Simulation summary

monoclinic In₃GaPSb₃ [No. 6], strained +4.5% in shear between [001] and [010]; DFT (r2SCAN); lowest zone-center optical phonon frequency (negative if imaginary): 31.10 cm-1
Hf2InC MAX phase [P63/mmc], dilute Al solute; DFT (r2SCAN) (remark: it replaces In); ΔH_sol at saturation: 0.27 eV; relaxation volume ΔV_rel: -2.0 Å³ per solute atom
triclinic C₃₂H₁₆Cl₂N₈Sn [No. 2]; r2SCAN+rVV10; conduction-band effective mass at 19° to the b direction: 1.2 m_e; effective mass of electrons at an angle of 19° to the normal of the ab plane: 2.5 m_e; CB effective mass me* at 8° from the a* direction: 20 m_e
amorphous Cu-Ca-B (32 at.% Ca and 12 at.% B, balance Cu); DFT (r2SCAN) (remark: a learned potential made the glass; this method failed its lab check); combined electronic and vibrational thermal conductivity at 100 K: 1.93 W/mK; combined electronic and vibrational thermal conductivity at 150 K: 2.75 W/mK; combined electronic and vibrational thermal conductivity at 200 K: 3.55 W/mK; combined electronic and vibrational thermal conductivity at 250 K: 4.35 W/mK; combined electronic and vibrational thermal conductivity at 400 K: 6.75 W/mK; combined electronic and vibrational thermal conductivity at 500 K: 8.34 W/mK
triclinic C₇H₁₅BF₃N₃O₃S [No. 2]; r2SCAN with spin–orbit coupling; valence-band spin splitting Δv: 0.00 meV; valence-band spin-splitting constant: 0.00 eV Å; conduction-electron spin splitting: 0.00 meV; conduction-band spin-splitting constant α: 0.00 eV Å
tetragonal Y₂ScInN₄ [No. 99], +2% (001) biaxial strain; DFT (r2SCAN); lattice parameter a: 3.446 Å; lattice parameter c: 9.312 Å; crystallographic density Dx: 5.911 g/cm3; ⟨dNN⟩: 2.259 Å; distance from scandium to the closest atom in its first coordination shell: 2.174 Å; longest Sc–neighbour distance in the first coordination sphere: 2.437 Å
tetragonal HfAuIn [No. 139]; DFT (r2SCAN); volume-specific absorption cross-section σ_abs/V of a small sphere in H₂O (400–700 nm): 9.4 μm²/μm³; volume-specific absorption cross-section σ_abs/V of a small sphere in H₂O (700–1350 nm): 4.1 μm²/μm³
amorphous Al64Si36 oxide; r2SCAN+rVV10 (remark: a learned potential made the glass); dens.: 2.817 g/cm3; Young's modulus: 112.165 GPa; average coordination number of the cations: 4.298; mean nearest-neighbour bond distance: 1.741 Å; formation energy E_f: -3.090 eV atom⁻¹
anti-ReO3-type Na₃N; r2SCAN+rVV10; solar absorptance of an opaque sample: 75 %; daylight transmission at 10 nm thickness: 69 %; interband ε2 averaged over 800–2500 nm: 6.0
TeSe [P1], +1% uniaxial strain along [100], other dimensions held; HSE06+D3; ⟨dNN⟩: 2.507 Å; distance from selenium to the closest atom in its first coordination shell: 2.376 Å; longest Se–neighbour distance in the first coordination sphere: 2.590 Å
Y₀.₇₅Mg₀.₂₅B₂ [No. 191], random substitutional alloy; DFT (r2SCAN); average nearest-neighbor distance d(Y–B): 2.68 Å; average nearest-neighbor distance d(Mg–B): 2.66 Å
tetragonal Pb₂Cu(OH)₄Cl₂ [No. 99]; r2SCAN+rVV10 and HSE06 (remark: signs depend on the cell's orientation); piezoelectric constant d15: 1.8 pC/N; piezoelectric constant d31: 0.5 pC/N; piezoelectric constant d33: 0.6 pC/N